Simulation summary

- CdMg₇ (space group P6̄m2): r²SCAN cell volume (8 atoms) 176.3 Å³, volume per atom 22.04 Å³
- β-MnO₂: PET-OMat-S (machine-learned potential) conventional cell volume 58.58 Å³, number of formula units Z 2
- SrFe₂TiO₆ (space group R32): PET-OMat-S (machine-learned potential) (remark: not the ground state) cell volume V (hexagonal axes, Z = 3) 354.9 Å³
- Sn₃O₄ (space group Pbam): PET-OMAD-S (machine-learned potential) volume of the unit cell 216.8 Å³, number of formula units Z 2